DFT results

rigid-ion Morse (force field) predicts that GeO8Sr6 (Fm-3m) has a bulk modulus of 77 GPa.
PET-MAD-S 1.6 (machine-learned potential) gives InGa4AlSb6 (Pmm2) a bulk modulus of 47 GPa.
GGA-PBEsol gives FePt3Ni2 (Cmmm) a bulk modulus of 246 GPa.
r²SCAN predicts that Ca2PtGeSi2 (Fmmm) has a bulk modulus of 77 GPa.
r²SCAN gives Ca3Cu2O5 (Immm) a bulk modulus of 129 GPa.
r²SCAN gives YRu6As4 (P-6m2) a bulk modulus of 217 GPa.
PET-OMat-S (machine-learned potential) gives CuSi2Y3Zn3 (P-62m) a bulk modulus of 81 GPa.
r2SCAN+rVV10 predicts that La6As2PSe3 (C2/m) has a bulk modulus of 74 GPa.